Simulation summary

[r²SCAN] Mg3Si6P8 (P4_332, no. 212): bulk/shear modulus ratio = 1.65, longitudinal wave velocity = 6.72 km/s, shear sound velocity = 3.89 km/s, mean sound velocity v_m = 4.32 km/s, Debye temperature = 465 K, glass limit of κ_lat = 1.1 W m-1 K-1
[HSE06 with spin–orbit coupling] T2-MgAl2C2, electron transport: absolute Seebeck coefficient S(T = 300 K) at doping level N = 1e+18 cm⁻³ = -520 μV K⁻¹, absolute Seebeck coefficient S(T = 300 K) at doping level N = 1e+19 cm⁻³ = -324 μV K⁻¹, absolute Seebeck coefficient S(T = 300 K) at doping level N = 1e+20 cm⁻³ = -145 μV K⁻¹, absolute Seebeck coefficient S(T = 300 K) at doping level N = 1e+21 cm⁻³ = -42 μV K⁻¹
[r²SCAN] AgHg2BS4 (I-4, no. 82): net magnetization = 0.00 Bohr magnetons per atom
[r²SCAN] PtAuO4 (R-3m, no. 166) (remark: the magnetic order is undecided): maximum magnetic moment on an individual atom = 0.30 μ_B, magnetic polarization J = 0.15 T, magnitude of the spin polarization at the Fermi level = 89 %, energy of the lowest non-ferromagnetic order relative to the ferromagnetic state = -6.6 meV per magnetic atom